First-principles data

According to HSE06, a silicon antisite on the oxygen site (Si_O) in amorphous O-La-Si (18.2 at.% La and 18.2 at.% Si, balance O) (mean value for the sites sampled) (remark: this method failed its lab check; a learned potential made the glass) has an effective correlation energy U (charge +1) of -0.63 eV, an effective correlation energy U (charge 0) of 1.38 eV and an effective correlation energy U (charge -1) of -0.59 eV.

At the HSE06 level, interstitial C in amorphous Al2SiO5 (mean over sites) (remark: this method failed its lab check; a learned potential made the glass; HSE06 spreads holes too much in silica) shows an effective correlation energy U (charge +1) of -0.69 eV, an effective correlation energy U (charge 0) of 1.41 eV and an effective correlation energy U (charge -1) of 0.55 eV.

At the HSE06 level, O vacancy in amorphous Ga2O3 (mean over sites) (remark: this method failed its lab check; a learned potential made the glass) shows an effective correlation energy U (charge +1) of -1.15 eV, an effective correlation energy U (charge 0) of 2.31 eV and an effective correlation energy U (charge -1) of -0.79 eV.

According to HSE06, a hafnium-on-scandium substitution (Hf_Sc) in amorphous O-Sc (40 at.% Sc, balance O) (mean value for the sites sampled) (remark: this method failed its lab check; a learned potential made the glass; only 3 of 6 sites gave a value) has an effective correlation energy U (charge 0) of -0.19 eV.

According to HSE06, an iridium-on-zirconium substitution (Ir_Zr) in amorphous O-Zr (33.3 at.% Zr, balance O) (mean value for the sites sampled) (remark: this method failed its lab check; a learned potential made the glass) has an effective correlation energy U (charge 0) of 0.56 eV, an effective correlation energy U (charge -1) of 1.15 eV and an effective correlation energy U (charge -2) of -0.09 eV.